Task: estimate the HSE06 hybrid DFT result for calcium lead antimonide (Ca2PbSb2) (Immm, No. 71).
Answer: unit cell volume 303.6 Å³ and number of atoms in the cell 10